Simulation summary

Formula & Symmetry & Functional & Result \\
\hline
Ba3NbO7Ta & I4mm, tetragonal & r2SCAN meta-GGA & volume of the conventional unit cell 362.6 Å³; number of atoms in the cell 24 \\
InPdY & P-62m, hexagonal & GGA-PBE & volume of the unit cell 199.4 Å³; number of formula units Z 3 \\
CuSbSr & P6_3/mmc, hexagonal & r2SCAN meta-GGA & unit cell volume (Z = 2) 157.0 Å³ \\
Ba2BiCuO6 & Fm-3m, cubic & r2SCAN meta-GGA & unit cell volume (Z = 4) 555.6 Å³ \\